We ran HSE on a vacancy of S next to interstitial H in 2H-WS2 in P63/mmc and found that its E(0/1+) - E_VBM is 0.26 eV, its E_CBM - E(0/1+) is 1.24 eV, its E(1−/0) - E_VBM is 0.93 eV and its E_CBM - E(1−/0) is 0.57 eV.
We ran DD-RSH-CAM on lanthanum on the aluminum site in La₄Al₂O₉ in #14 (site multiplicity 4, Wyckoff letter e, coordinates 0.15 0.19 0.62) and found that its E(0/2+) - E_VBM is 2.04 eV, its E_CBM - E(0/2+) is 5.17 eV, its E(1−/0) - E_VBM is 6.08 eV, its E_CBM - E(1−/0) is 1.13 eV, its E(2−/1−) - E_VBM is 6.47 eV and its E_CBM - E(2−/1−) is 0.74 eV.
We ran HSE on an oxygen-for-nitrogen substitution in yttrium carbodiimide in #167 and found that its E(1−/1+) - E_VBM is 3.38 eV and its E_CBM - E(1−/1+) is 1.85 eV.
We ran HSE on Al on Ti's site in tetragonal BaTiO3 in P4mm (remark: By its imaginary polar vibration the perfect crystal would distort at 0 K, and these numbers are for the undistorted form) and found that its E(1−/1+) - E_VBM is 0.66 eV and its E_CBM - E(1−/1+) is 2.70 eV.
We ran HSE on a cerium-for-strontium substitution in tetragonal strontium hafnate in #140 (remark: further charges may be stable; The perfect crystal gains by a distortion that a defect or a carrier set off in another calculation, so it is probably unstable at 0 K, and these numbers are for the undistorted form) and found that its E(1+/2+) - E_VBM is 1.70 eV and its E_CBM - E(1+/2+) is 4.02 eV.
We ran r²SCAN with HSE06 band edges on an yttrium vacancy defect in Y₄Zr₃O₁₂ in #2 (lattice site 2i, frac. coords [0.3, 0.13, 0.61]) (remark: further charges may be stable) and found that its E(2+/3+) - E_VBM is 0.80 eV, its E_CBM - E(2+/3+) is 5.03 eV, its E(1+/2+) - E_VBM is 1.02 eV, its E_CBM - E(1+/2+) is 4.81 eV, its E(0/1+) - E_VBM is 1.30 eV and its E_CBM - E(0/1+) is 4.53 eV.
We ran HSE on fluorine on the sulfur site in BaAuSF in #67 (remark: further charges may be stable) and found that its E(1−/1+) - E_VBM is 0.56 eV, its E_CBM - E(1−/1+) is 1.80 eV, its E(3−/1−) - E_VBM is 2.17 eV and its E_CBM - E(3−/1−) is 0.19 eV.
We ran r²SCAN on an oxygen vacancy defect in O-Sr-Ti glass (20 at.% Sr and 20 at.% Ti, balance O) (site-averaged) (remark: the same calculation in HSE06 failed its lab check; a learned potential made the glass) and found that its E(1+/2+) - E_VBM is 3.01 eV, its E(0/1+) - E_VBM is 3.25 eV and its E(0/2+) - E_VBM is 3.13 eV.